Formula  Space group  Functional  Result  measured
cubic SrScAu2  Fm-3m  r²SCAN  formation energy relative to the convex hull 231 meV per atom; cohesive energy 3.78 eV atom⁻¹; DOS(E_F) 0.81 per eV per atom; γ_band 7.68 mJ/(mol K²); mass density 9.46 g/cc; ΔE_f with SOC -0.624 eV atom⁻¹  -
orthorhombic Nb6VAl  Cmmm  r²SCAN  formation energy relative to the convex hull 68 meV per atom; cohesive energy 5.94 eV atom⁻¹; DOS(E_F) 0.94 per eV per atom; γ_band 17.68 mJ/(mol K²); mass density 7.65 g/cc  -
Hf2Nb2C3N  Pmmm  PBEsol  minimum optical phonon frequency ω_min at the Γ point (imaginary modes negative) 135.2 cm^-1; directionally averaged linear coefficient of thermal expansion (CTE) at 300 K 5.590 10⁻⁶/K; Grüneisen constant γ at 300 K 1.726; constant-pressure heat capacity at 300 K 152.64 J/(mol K); entropy at 298.15 K 154.00 J/(mol K)  -
rhombohedral Mg2Al3TiS8  R-3m  r²SCAN  phonon entropy at 50 K 15 J/(mol K); phonon entropy at 100 K 74 J/(mol K); phonon entropy at 200 K 216 J/(mol K); phonon entropy at 298 K 329 J/(mol K); phonon entropy at 600 K 554 J/(mol K); phonon entropy at 1000 K 729 J/(mol K)  -
orthorhombic Ru5AuGa6  Immm  r²SCAN  formation energy relative to the convex hull 0.0 meV per atom; cohesive energy 4.66 eV atom⁻¹; DOS(E_F) 0.28 per eV per atom; γ_band 7.9 mJ/(mol K²); mass density 11.22 g/cc; ΔE_f with SOC -0.335 eV atom⁻¹  -
hexagonal Sr2Ca3Si7  P-62m  r²SCAN  formation energy relative to the convex hull 0.0 meV per atom; cohesive energy 4.07 eV atom⁻¹; DOS(E_F) 0.24 per eV per atom; γ_band 6.7 mJ/(mol K²); mass density 2.91 g/cc  -
C15 SrPt2  -  PBEsol  minimum optical phonon frequency ω_min at the Γ point (imaginary modes negative) 84.42 cm^-1; directionally averaged linear coefficient of thermal expansion (CTE) at 300 K 9.895 10⁻⁶/K; Grüneisen constant γ at 300 K 1.927; constant-pressure heat capacity at 300 K 75.30 J/(mol K); entropy at 298.15 K 124.74 J/(mol K)  -
La2NiCu3Sn4  P-4m2  r²SCAN  formation energy relative to the convex hull 27 meV per atom; cohesive energy 4.23 eV atom⁻¹; DOS(E_F) 0.46 per eV per atom; γ_band 11.0 mJ/(mol K²); mass density 7.84 g/cc; ΔE_f with SOC -0.505 eV atom⁻¹  -
Y3Ag2Sn4  C2/m  r²SCAN  formation energy relative to the convex hull 65 meV per atom; cohesive energy 4.05 eV atom⁻¹; DOS(E_F) 0.27 per eV per atom; γ_band 5.76 mJ/(mol K²); mass density 7.10 g/cc; ΔE_f with SOC -0.594 eV atom⁻¹  -
CaMn2Bi2  P21/m  r²SCAN  C_V,m at 50 K 60.5 J/(mol K); C_V,m at 100 K 98.5 J/(mol K); C_V,m at 200 K 117.0 J/(mol K); C_V,m at 298 K 121.0 J/(mol K); C_V,m at 600 K 124.0 J/(mol K); C_V,m at 1000 K 124.5 J/(mol K)  -
orthorhombic CoInSn  Fddd  r²SCAN  formation energy relative to the convex hull 92 meV per atom; cohesive energy 3.37 eV atom⁻¹; DOS(E_F) 0.50 per eV per atom; γ_band 3.57 mJ/(mol K²); mass density 8.85 g/cc; ΔE_f with SOC 0.087 eV atom⁻¹  -
Rh5Cu  P4/mmm  r²SCAN  formation energy relative to the convex hull 35 meV per atom; cohesive energy 5.15 eV atom⁻¹; DOS(E_F) 1.26 per eV per atom; γ_band 17.88 mJ/(mol K²); mass density 11.93 g/cc  -
triclinic NaBa15Sr7GdAs16  P1  a learned potential, harmonic, at constant volume, without any electrons' part, on a structure that the potential relaxed and DFT didn't  harmonic vibrational heat capacity at T = 298 K using a machine-learning force field (MLFF) 972 J/(mol K)  -
tetragonal Ta4FeP  P4/mcc  r²SCAN  C_V,m at 50 K 43.2 J/(mol K); C_V,m at 100 K 93.6 J/(mol K); C_V,m at 200 K 129.6 J/(mol K); C_V,m at 298 K 139.8 J/(mol K); C_V,m at 600 K 147.0 J/(mol K); C_V,m at 1000 K 148.8 J/(mol K)  -
orthorhombic Ti2MoCr  Pmma  PET-OMat, harmonic, on a structure that the potential relaxed and DFT didn't  edge ratio ν_high/ν_low of the lowest-lying vibrational band gap predicted by an ML potential (1 for a gapless spectrum) 1; ZPE (MLIP) 35.6 meV per atom; vibrational entropy at 298 K from a machine-learning potential 116.0 J/(mol K)  -
monoclinic La4Co3O10  P2_1/c  r2SCAN+U  formation energy relative to the convex hull 0.0 meV per atom; DOS(E_F) 0.07 per eV per atom; γ_band 2.9 mJ/(mol K²); mass density 7.04 g/cc  -
monoclinic Ag3GeCl2F6  C2/m  r²SCAN  formation energy relative to the convex hull 0.0 meV per atom; cohesive energy 3.38 eV atom⁻¹; DOS(E_F) 0.30 per eV per atom; γ_band 8.5 mJ/(mol K²); mass density 5.05 g/cc  -
monoclinic Sr2Pd6InSb  C2/m  r²SCAN  formation energy relative to the convex hull 104 meV per atom; cohesive energy 3.92 eV atom⁻¹; DOS(E_F) 0.46 per eV per atom; γ_band 10.8 mJ/(mol K²); mass density 7.68 g/cc; ΔE_f with SOC -0.601 eV atom⁻¹  -
triclinic SmMn(SeO3)2Cl  P-1  r2SCAN+U  C_V,m at 50 K 52 J/(mol K); C_V,m at 100 K 117 J/(mol K); C_V,m at 200 K 184 J/(mol K); C_V,m at 298 K 218 J/(mol K); C_V,m at 600 K 255 J/(mol K); C_V,m at 1000 K 267 J/(mol K)  -
monoclinic CuGaO2  C2/m  PET-OMAD-S (machine-learned potential)  directionally averaged linear coefficient of thermal expansion (CTE) at 300 K 7.215 10⁻⁶/K; Grüneisen constant γ at 300 K 1.117; constant-pressure heat capacity at 300 K 78.68 J/(mol K); entropy at 298.15 K 88.04 J/(mol K)  CuGaO2 (R-3m): standard entropy = 83.3 J/(mol K) (298 K)
hexagonal La3Mg3TlIn2  P-62m  r²SCAN  formation energy relative to the convex hull 1 meV per atom; cohesive energy 3.17 eV atom⁻¹; DOS(E_F) 0.13 per eV per atom; γ_band 2.79 mJ/(mol K²); mass density 5.94 g/cc; ΔE_f with SOC -0.538 eV atom⁻¹  -
Mg3CuGa2  Ibam  r²SCAN  formation energy relative to the convex hull 102 meV per atom; cohesive energy 2.54 eV atom⁻¹; DOS(E_F) 0.28 per eV per atom; γ_band 3.96 mJ/(mol K²); mass density 4.20 g/cc  -
orthorhombic RuSbAs  Pmn2_1  r²SCAN  C_V,m at 50 K 15.3 J/(mol K); C_V,m at 100 K 43.2 J/(mol K); C_V,m at 200 K 64.2 J/(mol K); C_V,m at 298 K 69.6 J/(mol K); C_V,m at 600 K 73.5 J/(mol K); C_V,m at 1000 K 74.4 J/(mol K)  -
Ac2MgIrO6  P21/c  r²SCAN  formation energy relative to the convex hull 0.0 meV per atom; cohesive energy 6.07 eV atom⁻¹; DOS(E_F) 0.12 per eV per atom; γ_band 2.9 mJ/(mol K²); mass density 9.87 g/cc; ΔE_f with SOC -2.783 eV atom⁻¹  -